Simulation summary

crystal & symmetry & system & theory & remark & result & measured \\
\hline
ordered Ga0.6Al0.4As0.2Sb0.8 & Imm2, #44 & uniaxial [010] strain of +1.5% & GGA-PBEsol & - & average volume per atom 27.7 A^3/atom & - \\
Ni2RhSb & C2/m, #12 & - & r²SCAN & - & N(EF) with SOC 0.77 per eV per atom & - \\
BiAl3Te6 & P-1 & - & r2SCAN+rVV10 & - & density 5.16 g/cm³; E_compound − E_competing phases 45 meV per atom; cohesive energy (E_coh) 3.30 eV atom⁻¹ & - \\
ordered In0.5Ga0.5YN2 & R3m, #160 & uniaxial [11-20] strain of +1.2% & r²SCAN & - & cell length c 34.79 Å; density 5.456 g/cm³; nearest-neighbor distance averaged over all atoms 2.116 Å; d_min(Ga–first shell) 1.925 Å; maximum distance from Ga to its first-shell neighbors 2.144 Å; strain averaged over the two transverse directions -0.396 % & - \\
LiO2Sm & P21/c, #14 & - & r²SCAN & - & root-mean-square displacement of Li along one axis at 0 K 0.084 Å; root-mean-square displacement of Sm along one axis at 0 K 0.030 Å; root-mean-square displacement of O along one axis at 0 K 0.056 Å & - \\
Co5Mn & Cmmm, #65 & - & r²SCAN & - & average volume per atom 11.3 A^3/atom & - \\
polar orthorhombic O2Zr & - & +4.5% shear deformation between [010] and [100] & PET-MAD-S 1.6 (machine-learned potential) & - & strain energy 8.671 meV per atom; shear stress τ 5.372 GPa & - \\
F6MgNi & R-3, #148 & temp. 600 K & r2SCAN+U & - & heat-carrier mean free path (median) 15 nm; median phonon group velocity (heat-carrying modes) 3.4 km s⁻¹; median phonon scattering time for heat-carrying modes 4.0 ps & - \\
a-Ca2Ga2O5–Si interface & - & - & r²SCAN & a learned potential made the glass; this method failed its lab check & gate insulator density ρ_ins 3.841 g/cm³; insulator ε∞ 3.170 & - \\
GaMg3Rh3 & Cmmm, #65 & - & r²SCAN & - & avg. Bader charge (Mg) 1.54 e; avg. Bader charge (Rh) -1.62 e; avg. Bader charge (Ga) 0.25 e & - \\
CuFSeSn & P4/nmm, #129 & - & r²SCAN & - & density of states effective mass for electrons 0.88 m₀; effective density of states at the conduction band edge at 300 K 2.1e+19 cm⁻³; gap to the next-higher conduction band 1.07 eV; hole effective mass 0.70 m₀; hole DOS effective mass 3.2 m₀; effective valence band density of states (300 K) 1.4e+20 cm⁻³ & - \\
PtRhScSn & I-4m2, #119 & under biaxial strain of +3% in the (110) plane & vdW-DF-cx & - & DOS within ~0.2 eV of EF 0.506 states/eV per atom; average Fermi velocity 2.620 10⁵ m/s & - \\
YSbO4 & P2/c & temperature: 300 & r²SCAN & - & phonon thermal conductivity along the c axis at 300 K from r2SCAN Boltzmann transport calculations 7.94 W/(m K) & - \\
Cs3ZnH5 & I4/mcm & Gd on Zn's site & r2SCAN with HSE06 band edges & 4f levels left out & (+1/0) thermodynamic transition level above the valence band edge 2.02 eV; (+1/0) thermodynamic transition level below the conduction band edge 1.69 eV; (0/-1) thermodynamic transition level above the valence band edge 3.21 eV; (0/-1) thermodynamic transition level below the conduction band edge 0.50 eV & - \\
F6FeNa & P42nm, #102 & - & r2SCAN+U & - & density of states effective mass for electrons 9.3 m₀; effective density of states at the conduction band edge at 300 K 7.1e+20 cm⁻³; spacing of the two lowest conduction bands in the spin channel of the CBM 0.00 eV; opposite-spin CB edge relative to the overall CB minimum 0.26 eV; hole effective mass 12 m₀; hole DOS effective mass 5.8 m₀ & - \\
Bi2La6Sb3Se & C2/m, #12 & - & r2SCAN+rVV10 & - & E_form -1.57 eV atom⁻¹ & - \\
Ag5Co2Ru3 & R-3m, #166 & - & PBEsol+DMFT & - & maximum PM-phase persistent d-shell moment 1.638 Bohr magnetons; highest instantaneous on-site magnetic moment of the d electrons 1.881 Bohr magnetons & - \\
C12H19N5O2 & P-1 & - & r2SCAN+rVV10 & - & C44 10.3 GPa; C55 8.3 GPa; C66 12.0 GPa; C14 -1.2 GPa; C15 5.9 GPa; C16 2.4 GPa & - \\
Ga2Ge2KLi2 & R-3m, #166 & - & r²SCAN & - & bandwidth of hyperbolic dispersion 0.00 eV; mean imaginary dielectric constant ε₂ due to interband transitions at wavelengths of 800 to 2500 nm 5.5 & - \\
Au8Cu3Pd8 & P-1, #2 & - & r²SCAN & - & calculated E_gap with SO coupling 0.00 eV & - \\
glassy Si0.82Mg0.18O1.82 & - & - & r²SCAN & a learned potential made the glass & per-atom formation energy -2.902 eV atom⁻¹ & - \\
Ag6GeMg5 & Immm, #71 & - & r²SCAN & - & 4d-projected local density of states at the Fermi level per eV per silver atom 0.028; 4s-projected local density of states at the Fermi level per eV per germanium atom 0.072; 4p-projected local density of states at the Fermi level per eV per germanium atom 0.41 & - \\
orthorhombic BeSiN2 & Pna21 & holes & PBEsol on HSE06 bands & Along at least one direction, the mobility isn't converged & carrier drift mobility in the a direction at 300 K 45 cm2/V·s; 300 K charge-carrier drift mobility parallel to the b-axis 56 cm2/V·s; carrier drift mobility in the c direction at 300 K 130 cm2/V·s & - \\
InNb8 & Fmmm, #69 & - & mBEEF & - & DOS within ~0.2 eV of EF 0.956 states/eV per atom & - \\
w-AlN & - & pair made of a Li-for-Al substitution and a Hf-for-Al substitution (Li_Al–Hf_Al) & HSE & - & binding energy Eb ((Hf_Al–Li_Al)^+1 from Hf_Al^+1 + Li_Al^0, positive = bound) 0.43 eV; binding energy Eb ((Hf_Al–Li_Al)^0 from Hf_Al^+1 + Li_Al^-1, positive = bound) 0.84 eV; binding energy Eb ((Hf_Al–Li_Al)^-1 from Hf_Al^+1 + Li_Al^-2, positive = bound) 1.37 eV & - \\
AsPtSe4 & C2/m, #12 & - & r2SCAN+rVV10 & - & C44 43.9 GPa; C55 24.7 GPa; C66 12.2 GPa; C15 -21.4 GPa; C25 0.3 GPa; C35 -23.5 GPa & - \\
BaO11Ti5 & P21/c, #14 & - & r²SCAN & - & shear modulus of elasticity 71.4 GPa; E 183 GPa; ν 0.28; density 4.55 g/cm³; K 139 GPa; Ranganathan–Ostoja-Starzewski anisotropy index 0.21 & density 4.58 g/cm³ (monoclinic, calculated from crystal data) \\
Al4As3GaN2 & R3m, #160 & - & LDA & - & calculated bandgap energy 0.00 eV & - \\
NiRh3Sc4 & P4/mmm, #123 & - & r²SCAN & - & E_form -0.92 eV atom⁻¹ & - \\
Ba2NRh & P4/mmm, #123 & - & r2SCAN+rVV10 & - & number of electrons outside the atoms per formula unit 0.08 & - \\
N2OZr2 & P1, #1 & - & HSE & - & calculated smallest direct gap 2.94 eV; calculated E_gap with SO coupling 2.85 eV & - \\
Cu2Pd8Sn & C2/m, #12 & - & r²SCAN & - & N(EF) with SOC 0.60 per eV per atom & - \\